DFT results

ordered K0.5Na0.5InBr3 (R3) by r2SCAN+rVV10 → Vzz(K) 1.18 ×10²¹ V/m², EFG asymmetry parameter η at the K site 0.00, abs(CQ) for K 1.71 MHz, highest K NQR frequency 0.857 MHz, Vzz(Na) 0.104 ×10²¹ V/m², EFG asymmetry parameter η at the Na site 0.00
Li2BiIO5 (P-1) by r²SCAN → formation energy per atom -1.27 eV atom⁻¹
Ba2ScBiN6 (P4/mmm), 2 + 2 superlattice by GGA-PBEsol → volume per atom 15.8 Å³/atom
Pb2Zr2O7 (Fd-3m) by r²SCAN → formation energy per atom -2.36 eV atom⁻¹
CuCrHfS4 (001) surface (Imma), Cu termination above Cr2S4, from the bulk band edges by r²SCAN → surface IP 5.43 eV
EuPd2Bi2 (P4/nmm) by r2SCAN+rVV10 → formation energy per atom -0.63 eV atom⁻¹
cubic pyrochlore Y2Ge2O7, Ge-on-Y antisite defect (Ge(Y)) by DD-RSH-CAM → (+/-) thermodynamic transition level above the valence band edge 4.47 eV, (+/-) thermodynamic transition level below the conduction band edge 2.08 eV
WP2 (100) surface (C2/m), 11.1 Å film by SCAN+rVV10 (remark: doubtful: it includes the strain energy of another functional's geometry) → surface energy σ 1.89 J/m²